Computed values

DFT (r2SCAN) predicts that La2Ir4CuSi3 in P-4m2 has a computed band gap with SOC of 0.00 eV.